crystal; space group; theory; remark; result
intermetallic Zr₄PtCd; #123; DFT-r2SCAN; -; "unit cell volume 127.6 Å³; number of atoms in the cell 6"
Mg₂CuSi (magnesium copper silicide); #38; DFT-r2SCAN; -; "unit cell volume (Z = 2) 134.7 Å³; volume per atom 16.84 Å³"
Mo₂C (molybdenum carbide); #164; PET-MAD-S 1.6 (machine-learned potential); -; "unit cell volume 37.70 Å³; number of atoms in the cell 3"
ordered Ta₀.₅Nb₀.₅Zn₃; #123; r2SCAN+rVV10; -; unit cell volume (8 atoms) 116.8 Å³
AuBiOTe; P4/nmm; DFT-HSE06; -; unit cell volume (Z = 2) 166.8 Å³
intermetallic EuPd₂Au; #123; DFT-r2SCAN; -; "unit cell volume (4 atoms) 74.44 Å³; volume per atom 18.61 Å³"
InBi; I4/mmm; r2SCAN+rVV10; -; unit cell volume (8 atoms) 237.0 Å³
LiSbF₆; #148; DFT-r2SCAN; -; "unit cell volume (hexagonal axes) 305.0 Å³; number of formula units Z 3"
GaCrVO₄Cl; #2; r2SCAN+U; -; "unit cell volume 208.5 Å³; number of formula units Z 2"
intermetallic CaCo₃Ni₂; #191; DFT-r2SCAN; -; unit cell volume (6 atoms) 82.68 Å³
MgSbTe₂I; #12; DFT-HSE06; -; unit cell volume (20 atoms) 667.1 Å³
CsCl-type ScPd; -; HSEsol; -; "unit cell volume 34.92 Å³; number of atoms in the cell 2"
BiRhRuO₆ (bismuth rhodium ruthenium oxide); #1; r2SCAN+rVV10; -; "unit cell volume 838.8 Å³; number of atoms in the cell 72"
NaLiSrMgF₆; #7; DFT-r2SCAN; -; unit cell volume (20 atoms) 233.6 Å³
intermetallic TaCu₂; #69; TM; doubtful: the cell isn't fully relaxed; "unit cell volume 162.3 Å³; number of atoms in the cell 12; volume per atom 13.52 Å³"
TiSiO₄; #9; DFT-PBEsol; -; unit cell volume (24 atoms) 494.5 Å³
wolframite InTaO₄; -; DFT-r2SCAN; -; "unit cell volume 145.3 Å³; number of formula units Z 2"
YSc2N3; P-3m1; PET-MAD-S 1.6+D3(BJ) (machine-learned potential); -; unit cell volume (Z = 1) 73.40 Å³
Sc₂MgO₄ (scandium magnesium oxide); #160; DFT-PBEsol; -; "unit cell volume (hexagonal axes, Z = 3) 252.9 Å³; volume per atom 12.04 Å³"
KCuTe; P-6m2; DFT (LDA); -; "unit cell volume 79.99 Å³; number of atoms in the cell 3"
Cs2SnI6; Fm-3m; revTPSS; -; "unit cell volume (36 atoms) 1671 Å³; volume per atom 46.42 Å³"
MoAl₃₁Bi₁₆P₁₆ (molybdenum aluminum bismuth phosphide); #5; r2SCAN+rVV10; -; "unit cell volume 3250 Å³; number of formula units Z 2"
TiSnO4; P21/c; DFT-PBEsol; -; "unit cell volume 123.7 Å³; number of formula units Z 2; volume per atom 10.31 Å³"
GeSi₂; #156; WC; -; "unit cell volume (Z = 2) 125.8 Å³; volume per atom 20.97 Å³"